DFT results

formula	symmetry	functional	result
HfNb3	P4/mmm	HSE06 hybrid DFT	unit cell volume (Z = 1) 75.38 Å³
InTeBr	P2<sub>1</sub>/c	optB86b-vdW	unit cell volume 415.9 Å³; number of formula units Z 4
Cd<sub>2</sub>Hg<sub>2</sub>SSe<sub>2</sub>Te	Amm2	r2SCAN meta-GGA	unit cell volume 477.9 Å³; number of atoms in the cell 16
WMo<sub>6</sub>	C2/m	PET-OMat-S (machine-learned potential)	unit cell volume (14 atoms) 221.8 Å³